We ran r2SCAN+rVV10 on CuLuSe3Sr (space group No. 63) and found that its shear modulus is 26 GPa and its Young's modulus is 67 GPa.